Within PBEsol, orthorhombic GaO$_{3}$Sc (Pnma, No. 62) is found to have a cell volume V (20 atoms) of 200.4 Å³.
HfZrC2 (Fd-3m) was studied in PET-MAD-S 1.6 (machine-learned potential), where its cell volume V (64 atoms) equals 821.5 Å³.
Within r²SCAN+rVV10, Mo2Ta2S3Te5 (P3m1) is found to have a cell volume V of 279.7 Å³ and a number of formula units Z of 1.
orthorhombic BaCa$_{2}$S$_{3}$ (Immm, No. 71) was studied in HSE06, where its cell volume V equals 331.1 Å³ and its number of atoms in the cell equals 12.